* TaPd (R-3m): HISS unit cell volume (hexagonal axes, 6 atoms) 97.73 Å³
* Cs2KSbF6 (Fm-3m): r²SCAN unit cell volume (Z = 4) 848.4 Å³, volume per atom 21.21 Å³
* MgZn5S6 (No. 156): PET-OMat-S (machine-learned potential) unit cell volume 248.2 Å³, number of formula units Z 1
* Ti2CrPd (No. 225): r²SCAN unit cell volume (16 atoms) 232.0 Å³
* Sc2TaNbO8 (No. 3): GGA-PBEsol unit cell volume 138.8 Å³, number of formula units Z 1, volume per atom 11.57 Å³
* PSeCl9 (Ima2): r²SCAN+D4 unit cell volume 2326 Å³, number of atoms in the cell 88, volume per atom 26.43 Å³
* CsY6Si8 (No. 71): r²SCAN unit cell volume (Z = 2) 733.2 Å³, volume per atom 24.44 Å³
* ZnAsP (No. 24): PET-OMAD-S (machine-learned potential) unit cell volume (Z = 4) 231.5 Å³
* GdAu2Mg (No. 225): HSE unit cell volume 339.9 Å³, number of formula units Z 4
* Ga4AlN4P (R3m): PET-OMAD-S (machine-learned potential) unit cell volume (hexagonal axes, 30 atoms) 380.2 Å³, volume per atom 12.67 Å³
* UHSBr (No. 160): r²SCAN+rVV10 unit cell volume (hexagonal axes, 12 atoms) 251.8 Å³
* Hf2FePb (Cmcm): MACE-MPA-0 (machine-learned potential) unit cell volume (16 atoms) 315.9 Å³, volume per atom 19.75 Å³
* Ba3W2O9 (No. 167): r²SCAN unit cell volume (hexagonal axes, 84 atoms) 1251 Å³, volume per atom 14.89 Å³
* CuCm3SnS7 (No. 173): r²SCAN unit cell volume 534.7 Å³, number of atoms in the cell 24, volume per atom 22.28 Å³
* NdAgCl4 (P-1): r²SCAN+rVV10 unit cell volume (12 atoms) 306.2 Å³, volume per atom 25.52 Å³
* Hf2Ta3Pt (No. 166): HSE unit cell volume (hexagonal axes) 345.0 Å³, number of atoms in the cell 18